Simulation summary

Within optB88-vdW, rhombohedral YAlO3 (R32) is found to have a volume of the unit cell (hexagonal axes) of 350.4 Å³ and a number of atoms in the cell of 30.
cubic LiTi3N4 (Pm-3m) was studied in r2SCAN, where its conventional cell volume (8 atoms) equals 72.64 Å³.
trigonal W2Ti2S3Te5 (P3m1) was studied in optB88-vdW, where its volume of the unit cell equals 290.6 Å³ and its number of formula units Z equals 1.
Within optB86b-vdW, monoclinic TaI4Br (C2/m) is found to have a unit cell volume of 904.8 Å³ and a number of atoms in the cell of 24.
Within r2SCAN, cubic TaIrZn2 (F-43m) is found to have a unit cell volume (Z = 4) of 236.2 Å³.
Within PET-OMat-S (machine-learned potential), tetragonal KLiWO4 (I-4) is found to have a cell volume V (Z = 2) of 281.2 Å³.
monoclinic YAl4GaN6 (C2) was studied in MACE-MPA-0 (machine-learned potential), where its conventional cell volume equals 235.3 Å³, its number of formula units Z equals 2 and its volume per atom equals 9.802 Å³.
Within PET-MAD-S 1.6 (machine-learned potential), rhombohedral Y2CoAgSb2 (R3m) is found to have a cell volume (hexagonal axes, 18 atoms) of 416.7 Å³.